Simulation summary

Formula; Space group; System; Method; Remark; Result
HfNb3C4; Cmmm; Ta substituting for Nb (site 1 of 2), 1 in 12; DFT-r2SCAN; -; ΔE_sub -0.17 eV
orthorhombic AlIr6Sc5; Immm; -; vdW-DF-cx; doubtful: it includes the strain energy of another functional's geometry; E_f -1.06 eV atom⁻¹
trigonal CuNiRh4; P3m1; -; vdW-DF-cx; -; "density of electronic states g(E) within roughly 0.2 eV on either side of the Fermi level 1.508 states/eV per atom; spin polarization ratio near the Fermi energy -8.29 %; largest atomic spin magnetic moment 0.742 Bohr magnetons"
ZrCuSiAs-type LaZnAsO; P4/nmm; O on As's site, in the growth that favours it most; r2SCAN with HSE06 band edges; -; formation energy (EF = Eg/2) 1.67 eV
tetragonal ZnCs3H5; I4/mcm; Sr-for-Cs substitution, Wyckoff position 8h (0.18, 0.68, 0), chemical potentials set by the host's decomposition phases; r2SCAN with HSE06 band edges; -; formation energy (EF = Eg/2) 0.23 eV
orthorhombic ScMnKS3; Cmcm; -; DFT-r2SCAN; -; valence-band separation Ev1 − Ev2 within the VBM spin channel 0.00 eV
orthorhombic RhInSr2O5; Cmc21; -; r2SCAN shifted to the HSE06 gap; -; "static index of refraction (electronic only) 2.15; electronic part of the relative permittivity (εel) 4.63; refractive index at a wavelength of 589 nm 2.25; optical anisotropy Δn in the long-wavelength limit 0.181; optical anisotropy Δn (589 nm) 0.231; Abbe's number 14"
Pb2CdO2Cl2; C2/m; holes; HSE06 + SOC; -; "600 K Seebeck coefficient when doped to 1e+18 carriers per cubic centimeter 675 μV K⁻¹; 600 K Seebeck coefficient when doped to 1e+19 carriers per cubic centimeter 478 μV K⁻¹; 600 K Seebeck coefficient when doped to 1e+20 carriers per cubic centimeter 286 μV K⁻¹; 600 K Seebeck coefficient when doped to 1e+21 carriers per cubic centimeter 128 μV K⁻¹"